DFT results

Task: estimate the EV93 result for Rh substituting for Sn in Ruddlesden-Popper Ba2SnO4 [I4/mmm] (1 in 5).
Answer: net μ_spin per cell 1 Bohr magnetons and largest on-site spin moment 0.585 Bohr magnetons

Task: estimate the r2SCAN+rVV10 result for Co5Ni4 [I4/mmm].
Answer: net μ_spin per cell 36.07 Bohr magnetons and largest on-site spin moment 1.970 Bohr magnetons

Q: What does r2SCAN+D3(BJ) give for neutral V_Ga (site 2 of 6) in Ga8N7P [Cm] (32 atoms per supercell)?
A: The net μ_spin per cell is 1 Bohr magnetons and the largest on-site spin moment is 0.246 Bohr magnetons.

Q: What does DFT-r2SCAN give for Mo_In in ZB InP (1 of 16 replaced) (remark: doubtful: a missing or small moment may come from starting with too little spin, or none)?
A: The net μ_spin per cell is 1 Bohr magnetons and the largest on-site spin moment is 0.644 Bohr magnetons.

Q: What does DFT-HSE06 give for Se substituting for B in Mg3BN3 [P63/mmc] (25% Se) (remark: doubtful)?
A: The net μ_spin per cell is 0.500 Bohr magnetons and the largest on-site spin moment is 0.110 Bohr magnetons.

Task: estimate the rVV10 result for a substitutional vanadium impurity at the Hf site in HfSnPt2Se8 [P2/m] (1 of 4 replaced) (remark: doubtful: the moment doesn't fit the electron count, so bands are partly filled on this k-mesh).
Answer: net μ_spin per cell 1.464 Bohr magnetons and largest on-site spin moment 1.556 Bohr magnetons

Task: estimate the DFT-PBEsol result for neutral V_Cu in Cu2MnZrS4 [Fmm2] (32 atoms per supercell) (remark: doubtful).
Answer: net μ_spin per cell 0.001 Bohr magnetons and largest on-site spin moment 3.796 Bohr magnetons

Task: estimate the DFT-HSE06 result for Mn_Al in cubic AlN [F-43m] (1 of 27 replaced).
Answer: net μ_spin per cell 4 Bohr magnetons and largest on-site spin moment 3.728 Bohr magnetons